Within r2SCAN+rVV10, C<sub>13</sub>H<sub>10</sub>O<sub>3</sub> (P-1) is found to have a mean electron effective mass of 10.00 electron masses. Mn<sub>2</sub>LaP<sub>2</sub> (I4/mmm) was studied in DFT (r2SCAN), where its states at the Fermi level per eV per atom of its element (La 5d) equals 0.68, its states at the Fermi level per eV per atom of its element (La 4f) equals 0.055, its states at the Fermi level per eV per atom of its element (Mn 3d) equals 0.59 and its states at the Fermi level per eV per atom of its element (P 3p) equals 0.043.